formula & symmetry & theory & result \\
\hline
SrInF6 & Fm-3m & PET-MAD-S 1.6 (machine-learned potential) & formation enthalpy -2.86 eV/atom \\
Mo2CrHg3B6P12 & No. 189 & HSE06 & theoretical VBM–CBM gap 0.00 eV \\